- monoclinic MgCd2Cl6 (C2/m), freestanding sheet, 2 layers: rVV10 cleavage energy 0.25 J/m²